[HSE06] K2TaNbO6 (Cm): unit cell volume = 256.4 Å³, number of atoms in the cell = 20, volume per atom = 12.82 Å³
[revTPSS] MoAgNi2 (Pmm2): volume of the conventional unit cell = 52.27 Å³, number of atoms in the cell = 4
[LDA] D022 titanium trialuminide: volume of the conventional unit cell = 121.7 Å³, number of atoms in the cell = 8
[r²SCAN] RhPtAl2 (Fm-3m): unit cell volume (Z = 4) = 220.7 Å³
[LDA] ScAuGa (P-6m2): unit cell volume = 51.52 Å³, number of atoms in the cell = 3
[PET-OMAD-S (machine-learned potential)] NbW2 (I4/mmm): conventional cell volume = 97.69 Å³, number of atoms in the cell = 6
[MACE-MPA-0 (machine-learned potential)] CaZrN2 (P4/nmm): volume of the conventional unit cell = 129.4 Å³, number of atoms in the cell = 8, volume per atom = 16.17 Å³
[PET-OMAD-S (machine-learned potential)] α-GeTe (R3m): unit cell volume (hexagonal axes) = 156.6 Å³, number of atoms in the cell = 6, volume per atom = 26.10 Å³
[r²SCAN] Hf2NbCrC4 (R-3m): cell volume V (hexagonal axes) = 271.0 Å³, number of formula units Z = 3
[PBEsol] zinc-blende CdTe (F-43m): unit cell volume (8 atoms) = 274.0 Å³, volume per atom = 34.25 Å³
[AM05] IrPtSi2 (Pmc21): unit cell volume = 115.1 Å³, number of formula units Z = 2
[r²SCAN] ZrV2C (Cmcm): cell volume (Z = 4) = 205.2 Å³